Calculated properties

Formula & Space group & System & Theory & Average isomer shift relative to Ru metal [mm/s] \\
\hline
tetragonal Ru4Zn3 & I4/mmm, no. 139 & 99Ru Mössbauer spectrum & r2SCAN & -0.13 \\
tetragonal Ru5GeSi4 & P4/mmm, no. 123 & 99Ru Mössbauer spectrum & r2SCAN & -0.49 \\